tungsten oxide (WO3) (R3) / r2SCAN+U / density: 5.68 g/cm³ / energy above competing phases: 29 meV/atom; vs experimental value: WO3 (γ, monoclinic, distorted ReO3 type, P21/c): density 7.21 g/cm³ (295 K)
La-Rh-Sn compound La3RhSn (Pnma) / DFT-r2SCAN / density: 6.90 g/cm³ / cohesive energy: 4.90 eV/atom / states at Fermi level: 0.73 per eV per atom
CoFe2F8 (I-42m) / r2SCAN+U / density: 4.40 g/cm³
NiSb3O6 (P4_2) / r2SCAN+U+rVV10 / density: 5.56 g/cm³ / energy above competing phases: 89 meV/atom
glassy Mg7Zn3 / DFT-r2SCAN (remark: a learned potential made the glass; some cells are partly ordered) / density: 3.06 g/cm³
Mg-Pt-Sn compound MgPtSn2 (R-3m) / DFT-r2SCAN / density: 8.27 g/cm³ / energy above competing phases: -18 meV/atom / cohesive energy: 4.04 eV/atom / states at Fermi level: 0.23 per eV per atom
RuSi2O7 (P-1) / r2SCAN+rVV10 / density: 3.45 g/cm³ / energy above competing phases: 57 meV/atom / cohesive energy: 5.78 eV/atom
Ta2OsIr2NiZn2 (C2) / DFT-PBEsol / density: 16.34 g/cm³ / mean distance to the nearest neighbour: 2.642 Å / lattice constant a: 5.756 Å / lattice constant b: 17.21 Å / lattice constant c: 6.930 Å / β of the conventional cell: 90.00 °
aluminum germanide (Al5Ge3) (Pmma) / DFT-r2SCAN / density: 3.92 g/cm³ / energy above competing phases: 45 meV/atom / cohesive energy: 3.65 eV/atom / states at Fermi level: 0.27 per eV per atom
K2NiF4-type Ba2RuO4 (I4/mmm) / DFT-r2SCAN / density: 6.81 g/cm³ / energy above competing phases: -8 meV/atom / cohesive energy: 5.40 eV/atom / states at Fermi level: 0.29 per eV per atom
amorphous Ga6Se94 / r2SCAN+rVV10 (remark: a learned potential made the glass) / density: 4.227 g/cm³ / Young's modulus: 12.909 GPa / mean coordination: 2.183 / mean bond length: 2.372 Å / formation energy: -0.003 eV/atom
La-Ir-Pd compound La28IrPd11 (Cm) / DFT-r2SCAN / density: 7.10 g/cm³ / energy above competing phases: -3 meV/atom / cohesive energy: 4.60 eV/atom / states at Fermi level: 1.01 per eV per atom
aluminum silicon phosphorus oxide glass (Al0.51Si0.37P0.12O1.805) / r2SCAN+rVV10 (remark: a learned potential made the glass) / density: 2.61 g/cm³
amorphous Zr58Hf23Sr19 oxide / r2SCAN+rVV10 (remark: a learned potential made the glass) / density: 6.211 g/cm³ / Young's modulus: 117.534 GPa / mean coordination of the cations: 6.567 / mean bond length: 2.229 Å / formation energy: -3.635 eV/atom
ZrAlON glass (25.8 at.% Zr, 13.9 at.% Al, 36.2 at.% O and 24.1 at.% N) / r2SCAN+rVV10 (remark: a learned potential made the glass) / density: 4.837 g/cm³ / Young's modulus: 149.416 GPa / mean coordination of the cations: 5.372 / mean bond length: 2.067 Å / formation energy: -2.662 eV/atom
KSbS (P2_1/m) / DFT-r2SCAN / density: 3.033 g/cm³ / mean distance to the nearest neighbour: 2.626 Å / lattice constant a: 6.357 Å / lattice constant b: 4.432 Å / lattice constant c: 7.577 Å / β of the conventional cell: 98.31 °
Ca-Mo-Cu compound Ca2MoCu (Pmma) / DFT-r2SCAN / density: 3.64 g/cm³ / energy above competing phases: 68 meV/atom / cohesive energy: 3.42 eV/atom / states at Fermi level: 0.77 per eV per atom
Mo5Si2As (I4/mcm) / DFT-r2SCAN / density: 8.71 g/cm³ / cohesive energy: 5.25 eV/atom / states at Fermi level: 0.768 per eV per atom
Ru-Cu-Al compound Ru2CuAl (P4mm) / DFT-r2SCAN / density: 9.355 g/cm³ / mean distance to the nearest neighbour: 2.532 Å / lattice constant a: 2.858 Å / lattice constant c: 6.361 Å / mean distance from the Ru site to its 13 nearest neighbours: 2.718 Å
La5Sc4Ag4 (I4/m) / DFT-r2SCAN / density: 5.94 g/cm³
Fe3Cr3Si2P (P-62m) / DFT-r2SCAN / density: 6.33 g/cm³ / energy above competing phases: 58 meV/atom / cohesive energy: 4.39 eV/atom / states at Fermi level: 0.28 per eV per atom
Zr4ON (I41md) / DFT-r2SCAN / density: 6.81 g/cm³ / energy above competing phases: 21 meV/atom / cohesive energy: 6.72 eV/atom / states at Fermi level: 0.38 per eV per atom
Al4SbN3 (Cm) / DFT-r2SCAN / density: 3.795 g/cm³ / mean distance to the nearest neighbour: 1.969 Å / lattice constant a: 11.63 Å / lattice constant b: 3.210 Å / lattice constant c: 6.472 Å / β of the conventional cell: 100.4 °
cobalt platinum sulfide (Co5PtS8) (F-43m) / DFT-r2SCAN / density: 5.84 g/cm³
hafnium scandium oxide glass (Hf0.74Sc0.26O1.87) / r2SCAN+rVV10 (remark: a learned potential made the glass) / density: 8.17 g/cm³
glassy Ti-Si-Cu (32 at.% Si and 15 at.% Cu, balance Ti) / DFT-r2SCAN (remark: a learned potential made the glass) / density: 4.847 g/cm³ / mean coordination: 11.823 / mean bond length: 2.766 Å / formation energy: -0.415 eV/atom
Cs-Bi compound Cs3Bi4 (Immm) / r2SCAN+rVV10 / density: 5.90 g/cm³ / cohesive energy: 2.22 eV/atom / states at Fermi level: 0.35 per eV per atom
BaMgGe (P4/nmm) / DFT-r2SCAN / density: 4.51 g/cm³ / cohesive energy: 3.19 eV/atom / states at Fermi level: 0.076 per eV per atom; vs experimental value: density 4.54 g/cm³ (anti-PbFCl type, directly measured density)
cadmium bismuth oxide (Cd4Bi2O) (I4/mmm) / DFT-r2SCAN / density: 8.743 g/cm³ / mean distance to the nearest neighbour: 2.512 Å / lattice constant a: 4.786 Å / lattice constant c: 14.65 Å / mean distance from the Cd site to its first shell of neighbours: 2.371 Å
Ge4Se3S (Pmn2_1) / DFT-r2SCAN / density: 5.03 g/cm³ / energy above competing phases: 94 meV/atom / cohesive energy: 3.42 eV/atom
cesium rubidium bismuth telluride (Cs2RbBiTe3) (Pnma) / r2SCAN+rVV10 / density: 4.50 g/cm³ / energy above competing phases: 37 meV/atom / cohesive energy: 2.72 eV/atom
tantalum gallium oxide glass (Ta0.65Ga0.35O2.15) / r2SCAN+rVV10 (remark: a learned potential made the glass) / density: 6.554 g/cm³ / Young's modulus: 81.334 GPa / mean coordination of the cations: 5.146 / mean bond length: 1.929 Å / formation energy: -2.722 eV/atom